Computed values

[r2SCAN] MoSrBa₂O₆ in I4/m: energy above the convex hull = 0.0 meV atom⁻¹, cohesive energy of the solid = 5.72 eV atom⁻¹, density = 5.85 g cm⁻³
[r²SCAN+U] V₄TlO₈ in Cm: energy above the convex hull = 2 meV atom⁻¹, density = 6.01 g cm⁻³, ΔE_f with SOC = -2.308 eV atom⁻¹
[r²SCAN+rVV10] AuAsS₄ in P1̄: energy above the convex hull = 110 meV atom⁻¹, cohesive energy of the solid = 3.19 eV atom⁻¹, density = 4.20 g cm⁻³, ΔE_f with SOC = 0.001 eV atom⁻¹
[r²SCAN+U] MoSn₂Sr₃O₉ in C2/m: energy above the convex hull = 42 meV atom⁻¹, density = 6.17 g cm⁻³, ΔE_f with SOC = -2.548 eV atom⁻¹
[r²SCAN+U] CrMnO₄ in P2₁/c: energy above the convex hull = 88 meV atom⁻¹, density = 3.77 g cm⁻³
[r2SCAN] Li3Nd2(BO3)3 in P21/c (remark: 4f levels left out): energy above the convex hull = 0.0 meV atom⁻¹, density = 4.61 g cm⁻³
[r²SCAN+rVV10] C₂₀H₁₄N₂O in P1̄: energy above the convex hull = 224 meV atom⁻¹, cohesive energy of the solid = 5.38 eV atom⁻¹, density = 1.37 g cm⁻³
[r²SCAN+U] Rb2MnO3 in Cmcm: energy above the convex hull = 39 meV atom⁻¹, density = 4.52 g cm⁻³
[r2SCAN] Nb₃AgO₈ in Cm: energy above the convex hull = 72 meV atom⁻¹, cohesive energy of the solid = 6.23 eV atom⁻¹, density = 4.90 g cm⁻³
[r2SCAN] Gd₃Si₂O₈Br in Ima2: energy above the convex hull = 0.0 meV atom⁻¹, cohesive energy of the solid = 6.63 eV atom⁻¹, density = 6.16 g cm⁻³
[r²SCAN+rVV10] CdTlNaCl₄ in P2₁/m: energy above the convex hull = 103 meV atom⁻¹, cohesive energy of the solid = 2.93 eV atom⁻¹, density = 4.12 g cm⁻³, ΔE_f with SOC = -1.469 eV atom⁻¹
[r2SCAN] InLaO₃ in Imma: energy above the convex hull = 31 meV atom⁻¹, cohesive energy of the solid = 5.74 eV atom⁻¹, density = 7.09 g cm⁻³
[r²SCAN+U] WP₄O₁₂ in C2/c: energy above the convex hull = 10 meV atom⁻¹, density = 3.57 g cm⁻³
[r2SCAN] ErCl₃O₁₂ in P6₃/m (remark: 4f levels left out): energy above the convex hull = 110 meV atom⁻¹, density = 3.78 g cm⁻³
[r²SCAN+U] V₃O₅ in P1̄: energy above the convex hull = 0.0 meV atom⁻¹, density = 4.69 g cm⁻³ [expt.: V3O5 (low-temperature phase, P2/c): density = 4.72 g/cm³ (298 K, calculated from X-ray cell)]
[r²SCAN+U] TiMn₃Li₃O₈ in P1̄: energy above the convex hull = 66 meV atom⁻¹, density = 4.03 g cm⁻³
[r2SCAN] ZnK₂Si₄O₁₀ in P2₁2₁2₁: energy above the convex hull = 0.0 meV atom⁻¹, cohesive energy of the solid = 5.71 eV atom⁻¹, density = 2.77 g cm⁻³
[r²SCAN+rVV10] ThTlCl₅ in Immm: energy above the convex hull = 151 meV atom⁻¹, cohesive energy of the solid = 4.26 eV atom⁻¹, density = 3.64 g cm⁻³, ΔE_f with SOC = -2.048 eV atom⁻¹
[r2SCAN] PbAgTlF₆ in P4₂nm: energy above the convex hull = 57 meV atom⁻¹, cohesive energy of the solid = 3.43 eV atom⁻¹, density = 6.55 g cm⁻³, ΔE_f with SOC = -1.923 eV atom⁻¹
[r2SCAN] KGd(SO₄)₂·H₂O in P2₁/c: energy above the convex hull = 0.0 meV atom⁻¹, cohesive energy of the solid = 4.75 eV atom⁻¹, density = 3.53 g cm⁻³ [expt.: K2Gd2(SO4)4(H2O)2 (phase not stated): density = 3.503 g/cm³ (289 K)]
[r²SCAN+U] MoHfO₄ in I4₁/amd: energy above the convex hull = 50 meV atom⁻¹, density = 8.98 g cm⁻³, ΔE_f with SOC = -2.923 eV atom⁻¹
[r²SCAN+U+rVV10] K3Mn2Br2Cl5 in I4/mmm: energy above the convex hull = 8 meV atom⁻¹, density = 2.87 g cm⁻³
[r²SCAN+rVV10] CeBa₂S₄ in Pbam: energy above the convex hull = 6 meV atom⁻¹, cohesive energy of the solid = 5.32 eV atom⁻¹, density = 4.35 g cm⁻³
[r2SCAN] Ta₃BiK₄O₁₂ in Im3̄m: energy above the convex hull = 20 meV atom⁻¹, cohesive energy of the solid = 5.68 eV atom⁻¹, density = 6.99 g cm⁻³, ΔE_f with SOC = -2.472 eV atom⁻¹